Computed values

r2SCAN predicts that AcPt2Ga3 (No. 63) has a M_tot per f.u. of 0.00 Bohr magnetons.
r2SCAN predicts that KSnF3 (P213) has a total spin moment per formula unit of 0.00 μB.
PBE predicts that Hf2GeO6 (No. 2) has a total magnetic moment of 0.00 μB/formula unit.
mBEEF predicts that CrCoNi3 (Cm) (remark: another spin order may be lower) has a total magnetic moment per formula unit of 5.73 μB.
PBEsol predicts that USbBi (No. 129) (remark: other calculations of this phase find no net moment) has a magnetic moment of 1.97 μB per formula unit.
r2SCAN+SOC predicts that Co3Ni (No. 166) has a total spin moment of 6.03 μB/formula unit.
PBE predicts that CrTiO3 (R3c) has a magnetic moment of 2.0 μB/formula unit.
r2SCAN+rVV10 predicts that Ta3In (No. 223) has a magnetic moment of 0.00 μB/formula unit.
rev-vdW-DF2 predicts that RhSeI (No. 156) has a total spin moment of 0.00 μB/formula unit.
r2SCAN predicts that Rb2MnS2 (No. 72) has a magnetic moment of 0.00 μB/formula unit.
LAK predicts that SrAuMnAs2 (No. 119) (remark: another spin order may be lower) has a total spin moment per formula unit of 4.14 μB.
r2SCAN predicts that L10 CoPt (No. 123) has a net moment of 2.45 μB/formula unit.
r2SCAN+rVV10 predicts that Cu5InSe4 (No. 26) has a total magnetic moment per formula unit of 0.00 μB.
r2SCAN predicts that MgCrF6 (No. 149) (remark: other calculations of this phase find no net moment) has a net moment per formula unit of 2.0 μB.
r2SCAN predicts that K2TiO3 (potassium metatitanate) (No. 36) has a magnetic moment of 0.00 μB per formula unit.
r2SCAN+rVV10 gives InSnSiN3 (No. 6) a magnetic moment of 0.00 μB per formula unit.